First-principles data

formula & space group & system & functional & thermoelectric power at 900 K and a carrier density of 1e+18 cm⁻³ [μV/K] & thermoelectric power at 900 K and a carrier density of 1e+19 cm⁻³ [μV/K] & thermoelectric power at 900 K and a carrier density of 1e+20 cm⁻³ [μV/K] \\
\hline
ordered ZnSe0.5S0.5 & No. 115 & electrons & HSE06 with spin–orbit coupling & -414 & -224 & -79 \\